Calculated properties

Within r2SCAN, Au₅Ca₆ [Immm, no. 71] is found to have an absorption cross section per unit volume of a small sphere in water from 400 to 700 nm of 47 μm²/μm³ and an absorption cross section per unit volume of a small sphere in water from 700 to 1350 nm of 3.9 μm²/μm³.
Within r2SCAN, FrZn2F6 [P-31m] is found to have an absorption cross section per unit volume of a small sphere in water from 400 to 700 nm of 11 μm²/μm³ and an absorption cross section per unit volume of a small sphere in water from 700 to 1350 nm of 10 μm²/μm³.
Sc4GaSe2S [P2/m] was studied in r2SCAN, where its absorption cross section per unit volume of a small sphere in water from 400 to 700 nm equals 23 μm²/μm³ and its absorption cross section per unit volume of a small sphere in water from 700 to 1350 nm equals 8.9 μm²/μm³.
beryllium (Be) [P6₃/mmc, no. 194] was studied in r2SCAN, where its absorption cross section per unit volume of a small sphere in water from 400 to 700 nm equals 12 μm²/μm³ and its absorption cross section per unit volume of a small sphere in water from 700 to 1350 nm equals 6.7 μm²/μm³.
Within r2SCAN, SnGaPd₃ [P2₁/m, no. 11] is found to have an absorption cross section per unit volume of a small sphere in water from 400 to 700 nm of 21 μm²/μm³ and an absorption cross section per unit volume of a small sphere in water from 700 to 1350 nm of 4.9 μm²/μm³.
Al₂Pd₄YCa [P6̄m2, no. 187] was studied in r2SCAN, where its absorption cross section per unit volume of a small sphere in water from 400 to 700 nm equals 31 μm²/μm³ and its absorption cross section per unit volume of a small sphere in water from 700 to 1350 nm equals 5.1 μm²/μm³.
VTi₄H₁₀ [I4/m, no. 87] was studied in r2SCAN, where its absorption cross section per unit volume of a small sphere in water from 400 to 700 nm equals 20 μm²/μm³ and its absorption cross section per unit volume of a small sphere in water from 700 to 1350 nm equals 5.6 μm²/μm³.
Within r2SCAN, Sn₃Zn₆Sc₂ [P6̄2m, no. 189] is found to have an absorption cross section per unit volume of a small sphere in water from 400 to 700 nm of 9.2 μm²/μm³ and an absorption cross section per unit volume of a small sphere in water from 700 to 1350 nm of 2.1 μm²/μm³.
Ir₅Rh₄ [Immm, no. 71] was studied in r2SCAN, where its absorption cross section per unit volume of a small sphere in water from 400 to 700 nm equals 6.5 μm²/μm³ and its absorption cross section per unit volume of a small sphere in water from 700 to 1350 nm equals 1.7 μm²/μm³.
Pd₈Ge₂As [C2/m, no. 12] was studied in r2SCAN, where its absorption cross section per unit volume of a small sphere in water from 400 to 700 nm equals 18 μm²/μm³ and its absorption cross section per unit volume of a small sphere in water from 700 to 1350 nm equals 6.0 μm²/μm³.
Within r2SCAN, AlZn₂PdRh₂Zr₃ [Amm2, no. 38] is found to have an absorption cross section per unit volume of a small sphere in water from 400 to 700 nm of 14 μm²/μm³ and an absorption cross section per unit volume of a small sphere in water from 700 to 1350 nm of 5.4 μm²/μm³.
Pt₄BiTe₈ [R3̄m, no. 166] was studied in r2SCAN+rVV10, where its absorption cross section per unit volume of a small sphere in water from 400 to 700 nm equals 21 μm²/μm³ and its absorption cross section per unit volume of a small sphere in water from 700 to 1350 nm equals 5.7 μm²/μm³.
Within r2SCAN, AlCu₅Pd₂ [Pbam, no. 55] is found to have an absorption cross section per unit volume of a small sphere in water from 400 to 700 nm of 23 μm²/μm³ and an absorption cross section per unit volume of a small sphere in water from 700 to 1350 nm of 3.0 μm²/μm³.
Pt₂RuY₅ [Pbam, no. 55] was studied in r2SCAN, where its absorption cross section per unit volume of a small sphere in water from 400 to 700 nm equals 17 μm²/μm³ and its absorption cross section per unit volume of a small sphere in water from 700 to 1350 nm equals 5.7 μm²/μm³.
Pt₄Rh [I4/m, no. 87] was studied in r2SCAN, where its absorption cross section per unit volume of a small sphere in water from 400 to 700 nm equals 9.9 μm²/μm³ and its absorption cross section per unit volume of a small sphere in water from 700 to 1350 nm equals 2.0 μm²/μm³.
Within r2SCAN, Au₂CuSr₂ [C2/m, no. 12] is found to have an absorption cross section per unit volume of a small sphere in water from 400 to 700 nm of 30 μm²/μm³ and an absorption cross section per unit volume of a small sphere in water from 700 to 1350 nm of 8.3 μm²/μm³.